Q: What does rVV10 give for NbSeS (space group C2/m, no. 12)?
A: The unit-cell volume (Z = 8) is 511.6 Å³ and the volume per atom is 21.32 Å³.

Q: What does LDA give for TcCsF6 (space group R-3m, no. 166)?
A: The unit cell volume (hexagonal axes) is 371.1 Å³ and the number of atoms in the cell is 24.

Task: estimate the PET-OMat-S (machine-learned potential) result for Na3BSe3 (space group C2/c, no. 15).
Answer: cell volume V (28 atoms) 682.5 Å³

Task: estimate the r²SCAN result for CaCd3O4 (space group Imm2).
Answer: cell volume (16 atoms) 248.5 Å³

Task: estimate the r²SCAN+rVV10 result for NaCl-type PuAs.
Answer: volume of the conventional unit cell (8 atoms) 207.9 Å³

Task: estimate the PBEsol result for NbTaSi (space group Fmmm, no. 69).
Answer: cell volume V 381.7 Å³ and number of atoms in the cell 24

Task: estimate the r²SCAN result for In3AgSc4 (space group Im-3m, no. 229).
Answer: volume of the unit cell 349.3 Å³ and number of formula units Z 2

Task: estimate the r²SCAN result for tetragonal Fe2B (space group I4/mcm).
Answer: conventional cell volume (Z = 4) 109.8 Å³